Calculated properties

Stillinger-Weber (force field) run on Cd₂Hg₂SeTe₃ [R3m, No. 160] finished: conventional cell volume (hexagonal axes) = 776.2 Å³, number of formula units Z = 3, volume per atom = 32.34 Å³
r2SCAN run on Be₄Se₃O [P4̄3m, No. 215] finished: conventional cell volume (8 atoms) = 113.3 Å³
r2SCAN run on LaHfFe₁₀ [Pmmm, No. 47] finished: conventional cell volume = 175.9 Å³, number of formula units Z = 1, volume per atom = 14.66 Å³
r2SCAN run on Y₂RePt₃Si₄ [P4̄m2, No. 115] finished: conventional cell volume = 171.0 Å³, number of atoms in the cell = 10, volume per atom = 17.10 Å³
r2SCAN run on WMo4Ni [P-1] finished: conventional cell volume = 89.91 Å³, number of atoms in the cell = 6
r2SCAN+rVV10 run on Sn₂CuIn [P4/mmm, No. 123] finished: conventional cell volume (4 atoms) = 89.06 Å³, volume per atom = 22.27 Å³
r2SCAN run on BaZnF₄ [Cmc2₁, No. 36] finished: conventional cell volume = 355.7 Å³, number of atoms in the cell = 24, volume per atom = 14.82 Å³
PBEsol run on IrGa₂ [Immm, No. 71] finished: conventional cell volume (Z = 2) = 100.8 Å³
r2SCAN run on PtRhO₄ [P2/m, No. 10] finished: conventional cell volume = 63.42 Å³, number of atoms in the cell = 6
EAM (force field) run on Ta₂Au [P4/nmm, No. 129] (remark: doubtful: it relaxed to a cell whose proportions differ from the given one's by over 8%) finished: conventional cell volume (Z = 2) = 109.3 Å³, volume per atom = 18.21 Å³
r2SCAN run on Hf₂CuN [Cmcm, No. 63] finished: conventional cell volume (16 atoms) = 229.9 Å³
HSE06+D3 run on C₆H₄F₄Br₂As₂ [P1̄, No. 2] finished: conventional cell volume = 304.0 Å³, number of formula units Z = 1, volume per atom = 16.89 Å³
PBE run on CoNi₃Si₈ [Cmmm, No. 65] finished: conventional cell volume (Z = 2) = 316.1 Å³, volume per atom = 13.17 Å³
rVV10 run on USbAsO6 [Cm] finished: conventional cell volume (Z = 2) = 264.9 Å³, volume per atom = 14.72 Å³
PBEsol run on RuSe₂ [Pnnm, No. 58] finished: conventional cell volume = 107.8 Å³, number of formula units Z = 2
r2SCAN+U run on NiCr₂O₇ [P6₃/m, No. 176] finished: conventional cell volume = 311.2 Å³, number of formula units Z = 2
BEEF-vdW run on RbKCd₂As₂ [P3̄m1, No. 164] finished: conventional cell volume = 200.6 Å³, number of formula units Z = 1
r2SCAN run on Cs₂Te₃ [Cmc2₁, No. 36] finished: conventional cell volume = 941.3 Å³, number of formula units Z = 4, volume per atom = 47.06 Å³
SevenNet-0 (machine-learned potential) run on ε-FeSi [P213] finished: conventional cell volume = 88.05 Å³, number of atoms in the cell = 8
r2SCAN run on SrIr₂O₄ [Pnma, No. 62] finished: conventional cell volume = 329.0 Å³, number of atoms in the cell = 28
PBEsol run on Mn2Fe3 [Fmmm] finished: conventional cell volume (Z = 4) = 214.6 Å³, volume per atom = 10.73 Å³
r2SCAN run on Ca₂NiIrN₂ [P4₂/mnm, No. 136] finished: conventional cell volume (Z = 2) = 187.1 Å³
r2SCAN run on Na₂BeGeSb₂ [P3m1, No. 156] finished: conventional cell volume (6 atoms) = 154.9 Å³, volume per atom = 25.82 Å³
HSE12s+SOC run on WIr2In [P4/mmm] finished: conventional cell volume (4 atoms) = 62.41 Å³
r2SCAN run on PtGe₂ [P6/mmm, No. 191] finished: conventional cell volume (Z = 1) = 50.68 Å³, volume per atom = 16.89 Å³
r2SCAN run on ZnGa2Te4 [P-42m] finished: conventional cell volume = 214.1 Å³, number of formula units Z = 1
r2SCAN+rVV10 run on Ca₃PdSn₃Bi₂ [P6̄2m, No. 189] finished: conventional cell volume = 246.8 Å³, number of formula units Z = 1
r2SCAN+D3(BJ) run on BiSb₃S₃Te₃ [Pm, No. 6] finished: conventional cell volume (10 atoms) = 298.4 Å³
PBEsol run on Zn4HgO5 [I4/m] finished: conventional cell volume (20 atoms) = 214.8 Å³, volume per atom = 10.74 Å³
LDA run on TaNbW₂S₈ [P6̄m2, No. 187] finished: conventional cell volume = 213.1 Å³, number of formula units Z = 1
r2SCAN run on FeNi3B2 [Fmm2] (remark: not the ground state) finished: conventional cell volume (Z = 4) = 209.5 Å³
optB88-vdW run on ZrTaW₂C₄ [C2/m, No. 12] finished: conventional cell volume = 181.2 Å³, number of atoms in the cell = 16